r²SCAN+rVV10 with HSE06 band edges gives Pt(110)/VS4(11-1) (remark: this method failed a lab check: a barrier's change between two metals on one substrate) an electron barrier of 1.00 eV and a hole barrier of 0.56 eV.

r²SCAN+U gives LiPbPuBr6 (P-31c) an energy above hull of 19 meV/atom and a density of 5.28 g/cm³.